Simulation summary

As measured, MoNCl3 (P-1) has a density of 2.93 g/cm³ (X-ray density). DFT (PBE) gives MoNCl$_{3}$ [I4/m, #87] a density of 2.14 g/cm³, an energy above competing phases of 36 meV/atom and a cohesive energy of 3.91 eV/atom.